DFT results

With DFT (r2SCAN), we obtain for Fe5Zn3 (space group Pmm2) a unit cell volume (8 atoms) of 100.2 Å³ and a volume per atom of 12.52 Å³.
Calculations on FeGa3 (space group P42/mnm) with PET-OMat-S+D3(BJ) (machine-learned potential) yield a volume of the unit cell of 249.2 Å³, a number of atoms in the cell of 16 and a volume per atom of 15.58 Å³.
Calculations on D019 trititanium aluminide with DFT (PBEsol) yield a unit cell volume (Z = 2) of 129.1 Å³.
Calculations on TaZrN (space group P4/nmm) with DFT (PBEsol) yield a cell volume V of 86.77 Å³, a number of atoms in the cell of 6 and a volume per atom of 14.46 Å³.
With r2SCAN+D3, we obtain for zinc-blende AlAs (space group F-43m) a unit-cell volume (8 atoms) of 180.6 Å³.
Calculations on CaCo$_{3}$Ti$_{4}$O$_{12}$ (space group Im-3) with PBE+U yield a unit cell volume (Z = 2) of 421.6 Å³ and a volume per atom of 10.54 Å³.
Calculations on BaSi$_{2}$ (barium disilicide) (space group I4$_{1}$/amd) with DFT (r2SCAN) yield a volume of the conventional unit cell (Z = 4) of 310.0 Å³.
With DFT (r2SCAN), we obtain for Cs$_{2}$CoMnS$_{4}$ (space group Imm2) a unit cell volume of 465.8 Å³ and a number of atoms in the cell of 16.
With DFT (PBEsol), we obtain for Sr3CaS4 (space group Cmmm) a volume of the unit cell of 408.6 Å³ and a number of formula units Z of 2.
With PET-OMat-S (machine-learned potential), we obtain for CsNaGeAs$_{2}$ (space group Ima2) a volume of the unit cell (Z = 4) of 716.2 Å³ and a volume per atom of 35.81 Å³.
With rev-vdW-DF2, we obtain for GaAlB$_{2}$N$_{4}$ (space group P3m1) a unit cell volume of 67.51 Å³, a number of formula units Z of 1 and a volume per atom of 8.438 Å³.
Calculations on monoclinic barium bismuthate (space group C2/m) with r2SCAN+rVV10 yield a unit-cell volume (20 atoms) of 327.8 Å³.
Calculations on GaSc$_{3}$N$_{4}$ (space group Imm2) with revTPSS yield a unit cell volume of 208.4 Å³ and a number of formula units Z of 2.
Calculations on CuCd$_{2}$InS$_{4}$ (space group Cm) with DFT-LDA yield a unit-cell volume (Z = 2) of 353.1 Å³ and a volume per atom of 22.07 Å³.
Calculations on GeBiSbS$_{4}$ (space group I-4m2) with SevenNet-0 (machine-learned potential) yield a unit-cell volume of 344.8 Å³ and a number of atoms in the cell of 14.
With DFT (r2SCAN), we obtain for KBaLaI$_{6}$ (space group P-31c) a unit-cell volume of 940.7 Å³ and a number of formula units Z of 2.
Calculations on Hf2Au (space group I4/mmm) with PET-OMat (a learned potential that was trained on PBE), at its own relaxed structure and not DFT's yield a unit cell volume (6 atoms) of 123.3 Å³ and a volume per atom of 20.55 Å³.
With DFT (r2SCAN), we obtain for LiTaRu$_{2}$ (space group Fm-3m) a volume of the conventional unit cell (16 atoms) of 224.0 Å³.
With PBEsol+U, we obtain for PdHgF$_{6}$ (space group R-3) a unit cell volume (hexagonal axes) of 334.0 Å³ and a number of formula units Z of 3.
Calculations on V5Sn (space group Cmmm) with r2SCAN+D3(BJ) yield a unit-cell volume of 170.1 Å³ and a number of atoms in the cell of 12.
Calculations on W$_{4}$AlC (space group I422) with DFT (r2SCAN) yield a cell volume V of 161.5 Å³ and a number of formula units Z of 2.
Calculations on Ca$_{2}$La$_{2}$Ru (space group P4/mmm) with optB88-vdW yield a volume of the conventional unit cell of 175.5 Å³, a number of atoms in the cell of 5 and a volume per atom of 35.10 Å³.
With DFT (r2SCAN), we obtain for NaAlSi (space group P4/nmm) a volume of the unit cell (6 atoms) of 123.5 Å³ and a volume per atom of 20.59 Å³.
Calculations on MoPt2 (space group Immm) with EAM (force field) yield a unit cell volume (Z = 2) of 92.38 Å³.
Calculations on SrLaIn (space group P63/mmc) with DFT (r2SCAN) yield a cell volume V (6 atoms) of 208.3 Å³ and a volume per atom of 34.71 Å³.
With DFT (r2SCAN), we obtain for RbNi$_{2}$F$_{6}$ (space group Fd-3m) a cell volume V of 1010 Å³ and a number of atoms in the cell of 72.
With r2SCAN+D3(BJ), we obtain for Al4Si4As3P (space group Cm) a cell volume V of 513.6 Å³ and a number of formula units Z of 2.
Calculations on Nb$_{2}$WMoS$_{8}$ (space group Pmm2) with rev-vdW-DF2 yield a volume of the conventional unit cell of 219.1 Å³ and a number of formula units Z of 1.
Calculations on ThHf2N4 (space group Cmcm) with DFT (r2SCAN) yield a unit cell volume (28 atoms) of 372.1 Å³.
Calculations on NaCl (table salt) with DFT (PBE) yield a unit cell volume (Z = 4) of 186.0 Å³ and a volume per atom of 23.25 Å³.
With EAM (force field), we obtain for B2 TaMo a unit cell volume (2 atoms) of 33.45 Å³.
Calculations on SiS (silicon monosulfide) (space group Cmc2$_{1}$) with r2SCAN+D3(BJ) yield a unit cell volume of 176.6 Å³ and a number of atoms in the cell of 8.